ZnTmCsSe₃ [Cmcm] was studied in r2SCAN+rVV10, where its K/G equals 1.49, its P-wave velocity VP equals 3.17 km/s, its vt equals 1.89 km/s, its average sound speed v_avg equals 2.09 km/s, its Debye temperature equals 203 K and its κph,min equals 0.41 W m-1 K-1.
Within r2SCAN, Na4Ga3Ge3O12I [P-43n] is found to have a single-axis rms displacement u_rms (Na, 298 K) of 0.141 Å, a single-axis rms displacement u_rms (Ga, 298 K) of 0.092 Å, a single-axis rms displacement u_rms (Ge, 298 K) of 0.088 Å, a single-axis rms displacement u_rms (O, 298 K) of 0.119 Å and a single-axis rms displacement u_rms (I, 298 K) of 0.179 Å.
Li7MgCu4Ge4 [P-43m] was studied in r2SCAN+rVV10, where its calculated density equals 4.89 g cm⁻³, its formation energy ΔEcp relative to the most competing phases equals 7 meV per atom, its energy of cohesion equals 3.18 eV per atom and its electronic density of states at the Fermi level N(EF) equals 0.24 per eV per atom.
Within r2SCAN with HSE06 band edges, Cl on S's site in MgBe2S3 [Cc] (site 4a at 0.35 0.4 0.09, in the growth that favours it most) (remark: further charges may be stable) is found to have a formation energy in the +1 charge state with the Fermi level at the valence band maximum of -1.63 eV and a formation energy in the -1 charge state with the Fermi level at the valence band maximum of 6.24 eV.
Within r2SCAN+rVV10, a WSi₂(001) (I4/mmm)/Sr₃Ti₂O₇(001) (I4/mmm) stack is found to have a shortest distance across the interface of 1.65 Å and an interface dipole potential step ΔV of 3.23 eV.
GaNiCoCr [F4̄3m] was studied in r2SCAN with spin–orbit coupling, where its magnetization due to electron spin equals 1.00 T.
Within r2SCAN+rVV10, WRa₂O₅ [Pnma] is found to have a volume per atom of 16.0 A^3/atom.
Ta5Mn4Ir [P4/mmm] was studied in vdW-DF2, where its N(E) within ~0.2 eV of EF equals 0.679 states/eV per atom.
P-31m Ta2N(11-2-1) on Fd-3m LiZn(110) was studied in r2SCAN+rVV10, where its ideal work of separation (W_sep) equals 2.45 J/m^2, its shortest distance across the interface equals 2.04 Å and its ΔΦ (Ta₂N relative to LiZn) equals 0.45 eV.
Within r2SCAN+D3(BJ), ZrTi2Se6 [R-3] is found to have a lowest zone-centre optic mode frequency (negative when imaginary) of 73.41 cm-1.
TiCrO₄ [P2₁/c] was studied in r2SCAN+U, where its partial DOS of Cr 3d states at EF per eV and Cr atom equals 0.16, its partial DOS of Ti 3d states at EF per eV and Ti atom equals 0.018 and its partial DOS of O 2p states at EF per eV and O atom equals 0.041.
Within r2SCAN, IrInSe₃ [C2/m] (at 300 K) is found to have a frequency at which the normalised accumulated lattice thermal conductivity for 100 nm crystallites reaches 50% of 49 cm-1 and a frequency at which the normalised accumulated lattice thermal conductivity for 100 nm crystallites reaches 90% of 106 cm-1.